DFT results

Q: What does r2SCAN give for CCo2GeLa2Sn (Cm)?
A: The occupied Ge 4p band centre relative to EF is -2.68 eV, the C 2p PDOS per atom integrated over occupied states is 3.1 and the occupied C 2p band centre relative to EF is -4.05 eV.

Task: estimate the r2SCAN+rVV10 result for As3BiGa4 (Amm2).
Answer: occupied Bi 6p band centre relative to EF -3.02 eV, As 4s PDOS per atom integrated over occupied states 1.5, occupied As 4s band centre relative to EF -11.74 eV, As 4p PDOS per atom integrated over occupied states 3.6 and occupied As 4p band centre relative to EF -3.83 eV

Q: What does r2SCAN+rVV10 give for Bi2La6SeTe3 (C2/m)?
A: The occupied Bi 6p band centre relative to EF is -2.40 eV, the Te 5s PDOS per atom integrated over occupied states is 1.6, the occupied Te 5s band centre relative to EF is -12.16 eV, the Te 5p PDOS per atom integrated over occupied states is 4.4, the occupied Te 5p band centre relative to EF is -3.91 eV and the Se 4p PDOS per atom integrated over occupied states is 4.5.

Task: estimate the r2SCAN+rVV10 result for Ag2SSbSe2 (Cmc21).
Answer: occupied Se 4p band centre relative to EF -2.64 eV, S 3p PDOS per atom integrated over occupied states 4.7 and occupied S 3p band centre relative to EF -2.72 eV

Task: estimate the r2SCAN result for AgCrUS4 (Imma).
Answer: occupied U 5f band centre relative to EF -1.03 eV, S 3p PDOS per atom integrated over occupied states 4.6 and occupied S 3p band centre relative to EF -3.67 eV

Q: What does r2SCAN give for Zr2SnGeTe2 (P-4m2)?
A: The occupied Ge 4s band centre relative to EF is -8.86 eV, the Ge 4p PDOS per atom integrated over occupied states is 2.9, the occupied Ge 4p band centre relative to EF is -3.39 eV, the Te 5s PDOS per atom integrated over occupied states is 1.7, the occupied Te 5s band centre relative to EF is -12.20 eV and the Te 5p PDOS per atom integrated over occupied states is 4.3.

Task: estimate the r2SCAN+rVV10 result for InTe3W3 (P63/m).
Answer: occupied Te 5s band centre relative to EF -12.17 eV, Te 5p PDOS per atom integrated over occupied states 4.3 and occupied Te 5p band centre relative to EF -3.78 eV

Task: estimate the r2SCAN result for AgAsSe2 (P4mm).
Answer: occupied Se 4p band centre relative to EF -3.28 eV

Task: estimate the r2SCAN result for CGe2W2Y2 (C2/m).
Answer: occupied Ge 4p band centre relative to EF -3.51 eV, C 2p PDOS per atom integrated over occupied states 3.3 and occupied C 2p band centre relative to EF -3.80 eV

Task: estimate the r2SCAN+rVV10 result for InSb2Se (P21/m).
Answer: occupied Sb 5p band centre relative to EF -3.11 eV, Se 4p PDOS per atom integrated over occupied states 4.5 and occupied Se 4p band centre relative to EF -3.04 eV